Calculated properties

formula, symmetry, system, theory, remark, result
HfSnTe3, No. 62, -, r2SCAN+rVV10, -, 5d-projected electron count per Hf site in the occupied bands 2.8; 5s-projected electron count per Sn site in the occupied bands 1.9; centroid of the occupied Sn 5s PDOS (E_VBM = 0) -6.04 eV; 5p-projected electron count per Sn site in the occupied bands 2.0; 5s-projected electron count per Te site in the occupied bands 1.8; centroid of the occupied Te 5s PDOS (E_VBM = 0) -11.14 eV
Y2Ag4Zn3, Fmmm, -, r2SCAN, -, mean Bader basin volume V_Bader of Y 15.8 Å^3; mean Bader basin volume V_Bader of Ag 21.2 Å^3; mean Bader basin volume V_Bader of Zn 16.8 Å^3
(0 0 1) PrRh2Si2 surface, No. 139, -, r2SCAN, -, vacuum work function 2.45 eV
(21-31) LiCu6 surface, No. 148, -, r2SCAN, -, surface energy per unit area 1.38 J/m2
Li2AgBiI6, No. 146, -, r2SCAN+rVV10, -, 4d-projected electron count per Ag site in the occupied bands 9.9; centroid of the occupied Ag 4d PDOS (E_VBM = 0) -2.68 eV; 6s-projected electron count per Bi site in the occupied bands 2.0; centroid of the occupied Bi 6s PDOS (E_VBM = 0) -10.41 eV; 6p-projected electron count per Bi site in the occupied bands 2.3; 5p-projected electron count per I site in the occupied bands 5.4
MnAu4Al2, I4/mmm, -, r2SCAN, -, shortest Au–Al bond length 2.70 Å; shortest Mn–Au bond length 2.70 Å
(10-11) LaGa2H2 surface, No. 164, -, r2SCAN, -, surface energy per unit area 0.69 J/m2
Li5MgSbTe2, No. 156, -, r2SCAN+rVV10, -, atomic volume 23.3 Å^3/atom
CaY2Au4Zn, No. 166, -, r2SCAN, -, 4d-projected electron count per Y site in the occupied bands 2.4; normalized first moment of the occupied Y 4d projected density of states about E_F -2.71 eV; 5d-projected electron count per Au site in the occupied bands 9.7; normalized first moment of the occupied Au 5d projected density of states about E_F -4.90 eV; 3d-projected electron count per Zn site in the occupied bands 10; normalized first moment of the occupied Zn 3d projected density of states about E_F -7.30 eV
Sr4Ag2N, No. 139, -, PBEsol, -, electronic DOS in a window of about ±0.2 eV centered on the Fermi energy 0.495 states/eV per atom; Voigt–Reuss–Hill shear modulus 15.28 GPa; Young's modulus (Voigt–Reuss–Hill average) 39.84 GPa; elastic tensor component C11 68.38 GPa; elastic tensor component C12 12.23 GPa; elastic tensor component C13 21.75 GPa
HfMn6Co6, No. 71, -, r2SCAN, -, abs(m_spin) on Hf (SOC) 0.55 μ_B; abs(m_spin) on Co (SOC) 1.86 μ_B; total spin mag. moment incl. SO coupling 30.37 μB per formula unit
ordered Zr0.5Ti0.5Zn3, No. 187, -, r2SCAN, -, elastic tensor component C11 148 GPa; elastic tensor component C12 109 GPa; elastic tensor component C13 73.6 GPa; elastic tensor component C33 204 GPa; elastic tensor component C44 48.7 GPa
TiSnS3, No. 62, -, "the study of doping limits (r2SCAN, against HSE06's band edges)", -, n-type pinning energy below the CBM -0.23 eV; p-type Fermi-level pinning energy above the valence-band maximum 0.13 eV; minimum of the electron and hole doping limits -0.23 eV
LaSi5, No. 12, -, r2SCAN, -, shear elastic modulus 35.9 GPa; Young's modulus 89.9 GPa; Poisson's coefficient ν 0.25; ρ 3.69 g cm⁻³; bulk modulus B 54.8 GPa; universal elastic anisotropy (A_U) 1.8
CaCuSeF, P4/nmm, -, HSE06, -, calculated direct band gap 2.52 eV; calculated energy gap including spin-orbit interaction 2.47 eV
BaMoSe4, No. 88, -, r2SCAN, -, orientationally averaged effective hole mass (harmonic average) 1.006 mₑ
(0 0 1) LaRhSi3 surface, No. 107, La termination above Si, r2SCAN, -, vacuum work function 2.48 eV
Sr4Sb2O, No. 11, -, r2SCAN+SOC, -, r²SCAN energy gap with spin-orbit interaction 0.89 eV
bixbyite In2O3, Ia-3, N on O's site next to Ti on In's site, HSE06, N_O–Ti_In(+5) may not be converged; shallow levels aren't counted, maximum stable defect charge q 5 e
Co2Zn, No. 139, -, r2SCAN, -, shear elastic modulus 73 GPa; Young's modulus 191 GPa
Fm-3m Th(111) on P-3m1 BaMg2Sb2(0001), -, -, r2SCAN+rVV10, -, shortest film–substrate distance 3.14 Å; interfacial dipole shift 0.395 eV
GaAs1−xSbx (x = 0.4375)/AlAs heterojunction (substrate: GaAs(001)), -, -, HSE06+SOC, -, conduction band discontinuity ΔE_c (positive if higher in AlAs) -0.0899 eV; valence band discontinuity ΔE_v (positive if higher in GaAs0.5625Sb0.4375) 1.27 eV; calculated E_g(GaAs0.5625Sb0.4375) 0.794 eV; calculated E_g(AlAs) 1.97 eV
C12H14Cl4N4O2Pt, P-1, -, r2SCAN+rVV10, -, Pugh ratio (K/G) 2.74; P-wave velocity V_P 3.45 km s⁻¹; shear sound velocity 1.71 km s⁻¹; Debye-averaged speed of sound 1.92 km s⁻¹; T_Debye 258 K; minimum lattice thermal conductivity 0.78 W m-1 K-1
Ti3La/a-Al2O3, -, -, r2SCAN, a learned potential made the glass; this method failed a lab check: effective work function on HfO₂, "effective gate work function φ_m,eff 3.46 eV"
TlScF6, No. 148, -, HSE06+BSE, -, E_B of the lowest-lying direct exciton 2.244 eV; photon energy of the first optically allowed exciton resonance 4.192 eV; refractive index n at 589 nm with electron-hole interaction 1.624
CdInNO, Pmc21, on the lattice of ZnInNO, r2SCAN, -, lowest zone-centre optic mode frequency (negative when imaginary) 23.22 1/cm
WPt6Cu5, No. 65, -, r2SCAN, -, EFG V_zz (W) -8.62 ×10²¹ V/m²
Bi12SnO20, I23, In on Sn's site, "the study of a defect (r2SCAN, along one configuration coordinate)", -, defect luminescence FWHM at room temperature 0.54 eV; defect electron-phonon coupling strength (Huang-Rhys S) 15.5
In5Te, No. 8, -, r2SCAN, -, shortest In–In bond length 3.01 Å; shortest In–Te bond length 3.05 Å
La3Co7Pd2, No. 166, same cell size and shape as La3Ir7Pd2, r2SCAN, -, net magnetic moment μ 0.81 μ_B/atom
ZnMnSnF6, No. 163, -, r2SCAN+U, -, m_e* 0.61 mₑ
C6H8O5, No. 13, -, r2SCAN+rVV10, -, distance to the convex hull 173 meV per atom; cohesive energy of the solid 4.78 eV atom⁻¹; ρ 1.75 g cm⁻³